[r2SCAN] InCu2YO4 [P-3m1, trigonal]: constant-volume heat capacity at 50 K = 39.2 J/(mol K), constant-volume heat capacity at 100 K = 80.0 J/(mol K), constant-volume heat capacity at 200 K = 134.4 J/(mol K), constant-volume heat capacity at 298 K = 161.6 J/(mol K), constant-volume heat capacity at 600 K = 188.0 J/(mol K), constant-volume heat capacity at 1000 K = 195.2 J/(mol K)
[r2SCAN] CoNiGa3 [P2/m]: E_above_hull = 51 meV per atom, atomisation energy per atom = 3.84 eV atom⁻¹, density of states at the Fermi level = 0.40 per eV per atom, γ_bare = 4.70 mJ/(mol K²), crystallographic density Dx = 7.91 g cm⁻³